Simulation summary

Q: What does r²SCAN+rVV10 give for CuNaO (space group P4/mmm, no. 123)?
A: The net moment per formula unit is 0.00 μB.

Task: estimate the r2SCAN result for BiLiBr4 (space group P2/c, no. 13).
Answer: net moment per formula unit 0.00 μB

Task: estimate the r2SCAN result for TiNb2O6 (space group P321).
Answer: net moment per formula unit 2.00 μB

Task: estimate the r2SCAN result for CoMnMo (space group Imma, no. 74).
Answer: net moment per formula unit 0.00 μB

Task: estimate the r²SCAN+rVV10 result for Be2CdGe5As2Te2 (space group P-4m2).
Answer: net moment per formula unit 0.00 μB

Q: What does r2SCAN give for Tc3O8 (space group Cmmm, no. 65) (remark: the magnetic order is undecided)?
A: The net moment per formula unit is 1.60 μB.

Task: estimate the WC result for Ir3Cr (space group Pm-3m, no. 221).
Answer: net moment per formula unit 1.19 μB

Q: What does HSE06 give for Na2MgC2O6 (space group R-3, no. 148)?
A: The net moment per formula unit is 0.00 μB.